DFT results

LMBJ predicts that aluminum monoxycarbide (No. 115) has a CBM effective mass of 0.33 m_e.
DFT-r2SCAN predicts that SrCaMg2Sn2 (No. 164) has a free-carrier plasma energy without interband screening of 2.08 eV, a lowest volume plasmon energy Ep of 11.62 eV, an interband transition threshold of 0.54 eV, a total solar absorptance of an opaque surface of 52 %, a VLT (10 nm film) of 17 % and a hyperbolic window width of 0.00 eV.
rVV10 predicts that a 2D sheet of Hf2VTe6 (No. 12) (1L nanosheet) has a cleavage energy Ecl of 0.4 J/m².
DFT-r2SCAN predicts that CsLiRhF6 (No. 149) has a CBM effective mass of 47.00 m_e.